First-principles data

MEAM (force field) run on AlPd (#198), +2.25% shear strain between [110] and [001] finished: lowest zone-centre optic mode frequency (negative when imaginary) = 92.09 cm^-1
r²SCAN with spin–orbit coupling run on Au2AsP2 (#12) (remark: The undoped crystal's own electrons and holes change the coefficient by 10 μV/K or more up to 10²⁰ per cm³ at 300 K, up to 10²⁰ at 600 K and up to 10²⁰ at 900 K, and the second set's often at heavier doping and lower temperature too. Those values, of which some even have their sign reversed, hang on the overlap, and on giving electrons and holes the same relaxation time. r2SCAN can close a real gap. HSE06 gives these bands no gap) finished: intrinsic Seebeck coefficient at 300 K = -3 uV/K, intrinsic Seebeck coefficient at 600 K = 0 uV/K, intrinsic Seebeck coefficient at 900 K = -3 uV/K
r²SCAN run on Co5WMg2B2 (#127) finished: W 5d partial density of states at the Fermi level per eV per W atom = 0.89, Co 3d partial density of states at the Fermi level per eV per Co atom = 0.54, B 2p partial density of states at the Fermi level per eV per B atom = 0.21
r²SCAN+rVV10 run on BiSbS3 (Pnma) finished: cell volume per atom = 26.6 Å³ per atom
r²SCAN+rVV10 run on Hf5Ba6S16 (#139), (001) face, S-terminated, with Ba beneath, from the bulk band edges finished: surface ionization potential = 4.25 eV
HSE06 run on In2S (Cmcm) finished: lowest zone-centre optic mode frequency (negative when imaginary) = -35.35 cm^-1
r²SCAN+rVV10 run on Sr2TeS (#194) finished: energy above hull (E_hull) = 63 meV/atom, atomization energy per atom = 4.57 eV per atom, calculated density = 4.34 g/cm³, formation energy with SOC = -2.197 eV per atom
HSE06 run on Ce3N4 (#166) finished: calculated energy band gap = 2.07 eV